DFT results

formula & symmetry & case & theory & remark & E_surf [J/m2] & experiment \\
\hline
SrGa₂As₂O₇ & R32, #155 & (011̄2) facet & r2SCAN & - & 0.8 & - \\
ordered BeSn₀.₅Ge₀.₅P₂ & I4̄, #82 & (100) facet, 7.9 Å thick film & r2SCAN & doubtful: the cells may differ in a second way, such as a distortion that only some of them made, so their differences needn't come from the stated change & 1.2 & - \\
Li₄SrBi₂ & R3̄m, #166 & (112̄0) facet, 11.9 Å thick film & r²SCAN+rVV10 & - & 0.7 & - \\
YSi₃ & P6̄m2, #187 & (0001) facet & r²SCAN+rVV10 & - & 0.8 & - \\
ordered CuInTe₁.₅S₀.₅ & C2, #5 & (001) facet, outermost layer half a plane of Te, subsurface Cu & r²SCAN+rVV10 & - & 0.6 & - \\
TiV₂C₃ & C2/m, #12 & (101̄) facet & r2SCAN & - & 1.5 & - \\
K₃SbS₄ & I4̄3m, #217 & (100) facet & r2SCAN & - & 0.3 & - \\
hcp Co & - & (101̄1) facet & r2SCAN & - & 2.5 & Co (β (HCP), P63/mmc): mean surface energy = 2.1 J/m² \\
AgZnPS4 & Pna21 & (100) surface, ending in 2 S over Zn & r2SCAN & - & 0.2 & - \\
In14AlSb3As12 & P1 & (-111) surface & r2SCAN & - & 0.7 & - \\
Cs₃CdCl₅ & I4/mcm, #140 & (101) facet, outermost layer half a plane of Cl, subsurface Cs & r²SCAN+rVV10 & - & 0.2 & - \\
TaWMo & Fmm2, #42 & (111) facet & r2SCAN & - & 3.4 & - \\
VPt₄ & I4/m, #87 & (301) facet & r2SCAN & - & 2.0 & - \\
LaTaO₄ & P4/nbm, #125 & (212) facet & r2SCAN & - & 0.9 & - \\
W6Mo & C2/m & (100) surface, 9.0 Å film & PET-OMAD-S (machine-learned potential) & - & 3.7 & - \\
NiAlNO & P4/nmm, #129 & (101) facet, 9.4 Å thick film & LDA & doubtful: it includes the strain energy of another functional's geometry & 0.9 & - \\